Calculated properties

tetragonal Co5Ta4As5 (I-4, tetragonal), S-on-As substitution, 2c position, (x, y, z) = (0, 0.5, 0.25), growth chemical potentials minimizing the defect's E_form by r2SCAN with HSE06 band edges -> defect formation enthalpy with the Fermi energy at midgap 0.96 eV
AgAuHF6 (P1) by HSE06 hybrid DFT -> calculated smallest direct band-gap energy E_g,dir 2.70 eV, bandgap calculated with spin–orbit coupling (SOC) 2.53 eV
monoclinic GaTi2Si (P21/m, monoclinic) by r2SCAN meta-GGA -> mean imaginary dielectric constant ε₂ due to interband transitions at wavelengths of 800 to 2500 nm 28
C8H13NO3 (P-1) by r2SCAN+rVV10 -> electron effective mass along a direction 2° from [001] 2.1 m0, m_e* (9° from a*) 3.7 m0
clinoatacamite (Cu2O3H3Cl) by HSE06 hybrid DFT -> maximum absolute local magnetic moment on Cu (atomic-sphere integration) 0.77 Bohr magnetons
Li4MnTiO6 (C2) by r2SCAN+U -> E_hull 6 meV/atom, mass per unit volume 3.67 g/cm^3
triclinic TcHBrCl6 (P1, triclinic) by r2SCAN+rVV10 -> technetium electric field gradient (V_zz) 6.40 ×10²¹ V/m², η_Q(Tc) 0.05, magnitude of e²qQ/h at the Tc site 20.0 MHz, position of the highest-frequency peak in the technetium NQR spectrum 3.33 MHz, hydrogen electric field gradient (V_zz) 1.05 ×10²¹ V/m², η_Q(H) 0.16
triclinic Zr2ON2 (P1, triclinic), H interstitial by DD-RSH-CAM -> ε(−/+) − E_v 2.28 eV, E_c − ε(−/+) 0.66 eV
rhombohedral PtMgSr3O6 (R-3c, rhombohedral) by r2SCAN meta-GGA -> frequency of the highest polar LO mode 658 cm^-1
rhombohedral CrAg3F6 (R-3c, rhombohedral) by r2SCAN+U (remark: without LO-TO splitting) -> highest phonon wavenumber at q = 0 (without LO–TO splitting) 517 cm^-1
Sc2Ni3IrSi4 (P-4m2) by r2SCAN meta-GGA -> number of 3p electrons per silicon atom in filled states 3.1, occupied Si 3p band centre relative to E_F -4.26 eV
monoclinic Mo2WTe6 (C2/m, monoclinic) by HSE06 hybrid DFT (remark: doubtful: the average over energy may be far from the value at the Fermi level itself, and can even change the other way) -> density of states within about 0.2 eV of the Fermi energy 0.417 states/eV per atom
Al(NO3)(SeO4)·7H2O (P-1) by r2SCAN+rVV10 -> magnitude of e²qQ/h at the Al site 1.30 MHz, position of the highest-frequency peak in the aluminum NQR spectrum 0.357 MHz, selenium electric field gradient (V_zz) 0.52 ×10²¹ V/m², η_Q(Se) 0.49
monoclinic Ga3Fe2Mn4(310) surface (C2/m, monoclinic) by r2SCAN meta-GGA -> WF 4.51 eV
triclinic SnVO5P (P-1, triclinic) by HSE06 hybrid DFT -> calculated smallest direct band-gap energy E_g,dir 2.37 eV, bandgap calculated with spin–orbit coupling (SOC) 2.27 eV
monoclinic Ni3La3Si (C2/m, monoclinic) by r2SCAN meta-GGA -> silicon electric field gradient (V_zz) 1.66 ×10²¹ V/m², η_Q(Si) 0.46